First-principles data

| formula | symmetry | functional | result |
|---|---|---|---|
| Ba6Y2Al4O15 | P2/c | DFT (r2SCAN) | electron effective mass along a 0.46 m_e; b-axis electron effective mass 0.77 m_e; effective electron mass in the c direction 1.1 m_e |
| triclinic C<sub>6</sub>H<sub>15</sub>F<sub>4</sub>NS | P-1, triclinic | r²SCAN+rVV10 | electron effective mass at 9° from [1−1−1] 7.7 m_e; electron effective mass at 25° from [11−1] 10 m_e; conduction-band effective mass at 24° from the a axis 35 m_e |